Computed values

K2MgGe4 (space group Fddd) by r²SCAN => unit cell volume 1846 Å³, number of atoms in the cell 56
NbRuNiAl (space group I-4m2) by HSE => unit cell volume 110.9 Å³, number of formula units Z 2
SiO2 (space group I4/m) by PET-MAD-S 1.6 (machine-learned potential) => unit cell volume 225.7 Å³, number of atoms in the cell 24, volume per atom 9.405 Å³
Y5Os4Ge10 (space group P4/mbm) by r²SCAN => unit cell volume 733.4 Å³, number of atoms in the cell 38, volume per atom 19.30 Å³
HfCuGeSi (space group P4/nmm) by r²SCAN => unit cell volume 124.6 Å³, number of atoms in the cell 8
Sn7S2Se5 (space group C2/m) by GGA-PBEsol => unit cell volume 715.9 Å³, number of atoms in the cell 28
CoPtCu5 (space group R3m) by r²SCAN => unit cell volume (hexagonal axes) 255.9 Å³, number of atoms in the cell 21
CaAgScSe3 (space group Cmcm) by r²SCAN => unit cell volume 551.0 Å³, number of atoms in the cell 24, volume per atom 22.96 Å³
MnInO3 (space group P63cm) by r2SCAN+U => unit cell volume 347.4 Å³, number of atoms in the cell 30, volume per atom 11.58 Å³
NaCu2NbS4 (space group Ama2) by r²SCAN => unit cell volume 765.4 Å³, number of atoms in the cell 32
defect chalcopyrite CdGa2S4 (space group I-4) by r²SCAN => unit cell volume 319.9 Å³, number of formula units Z 2
LiAg3Cl4 (space group P-43m) by GGA-PBE => unit cell volume (Z = 1) 206.9 Å³
CdRuF6 (space group R-3) by DFT-LDA => unit cell volume (hexagonal axes, 24 atoms) 290.1 Å³, volume per atom 12.09 Å³
VNiC (space group P-62m) by SevenNet-l3i5 (machine-learned potential) (remark: doubtful: it relaxed to a cell whose proportions differ from the given one's by over 8%) => unit cell volume 81.01 Å³, number of formula units Z 3
Nb11W (space group Immm) by PET-MAD-S 1.6 (machine-learned potential) => unit cell volume (Z = 2) 432.5 Å³, volume per atom 18.02 Å³
BaCa3Ge8 (space group R32) by GGA-PBEsol => unit cell volume (hexagonal axes) 873.8 Å³, number of atoms in the cell 36
Cs2MnF2Cl4 (space group I4/mmm) by r²SCAN => unit cell volume 497.6 Å³, number of atoms in the cell 18
Bi3SbSe3Te3 (space group Pm) by PET-MAD-S 1.6+D3(BJ) (machine-learned potential) => unit cell volume (10 atoms) 312.7 Å³
MoTiN2 (space group C2) by GGA-PBEsol => unit cell volume 229.9 Å³, number of atoms in the cell 24, volume per atom 9.581 Å³
AuAgBr6 (space group P312) by r²SCAN => unit cell volume 222.6 Å³, number of formula units Z 1
Mg4Cu2SnGe (space group P-6m2) by GGA-PBEsol => unit cell volume (8 atoms) 147.4 Å³
K2SnHfSe4 (space group Imma) by GGA-PBEsol => unit cell volume (32 atoms) 868.0 Å³
Ga2SnSiS6 (space group P1) by GGA-PBEsol => unit cell volume (10 atoms) 225.9 Å³, volume per atom 22.59 Å³
FeCoB (space group Ima2) by r²SCAN => unit cell volume 106.2 Å³, number of formula units Z 4